First-principles data

rhombohedral Be$_{2}$CdZn$_{2}$S$_{5}$ (beryllium cadmium zinc sulfide) (R3m, no. 160), 8 GPa / DFT-LDA / calculated smallest direct gap 2.100 eV
monoclinic GePbSe$_{2}$Sn$_{2}$Te$_{2}$ (Pm, no. 6), +1.6% biaxial (001) strain at constant perpendicular cell length / r2SCAN+rVV10 / calculated smallest direct gap 0.591 eV
wurtzite CSi, biaxial ε$_{∥}$ = -1.5%, (11$\bar{2}$0) plane / TASK / calculated smallest direct gap 4.964 eV; vs experimental value: unstrained CSi (3C, F-43m): smallest direct gap 6.0 eV (298 K)
chalcopyrite P$_{2}$SnZn (I$\bar{4}$2d, no. 122), biaxial ε$_{∥}$ = -2%, (001) plane / GLLB-SC / calculated smallest direct gap 1.657 eV; vs experimental value: unstrained P2SnZn (I-42d): band gap 1.62 eV
tetragonal ordered Sr$_{0.5}$Ca$_{0.5}$O (I4$_{1}$/amd, no. 141), [110] axis strained uniaxially by -1.5% / HSE06 hybrid DFT / calculated smallest direct gap 5.002 eV
orthorhombic ordered AlAs$_{0.8}$Sb$_{0.2}$ (Imm2, no. 44) / HSE06 hybrid DFT / calculated smallest direct gap 1.544 eV
CdZn4Se2Te3 (R3m) / rev-vdW-DF2 (remark: doubtful: the result may owe much to the strain of another method's geometry) / calculated smallest direct gap 0.447 eV
tetragonal PbBi$_{2}$Ta$_{2}$O$_{9}$ (lead bismuth tantalum oxide) (I4/mmm, no. 139), using the BaBi$_{2}$Ta$_{2}$O$_{9}$ cell parameters / WC / calculated smallest direct gap 2.530 eV